| Compound | Symmetry | System | Method | Result |
|---|---|---|---|---|
| tetragonal YIrPtSi₂ | P4/nmm | - | r2SCAN | lightness in the CIE L*a*b* color space 74; redness (a*) 0.00; b* 3; CIE 1976 a,b chroma 3 |
| hexagonal Hf₄Ni₃ | P6/mmm | in the unit cell of Ta₄Ni₃ | PBEsol | bulk modulus 232 GPa |